Computed values

the Bethe-Salpeter equation for an X-ray absorption spectrum (on r2SCAN's bands) predicts that LiLuW2O8 in P2/c (remark: at one of O's 4 sites) has a BSE-calculated cross-section σ at the first peak of the oxygen K-edge NEXAFS spectrum of 1.80 Mb.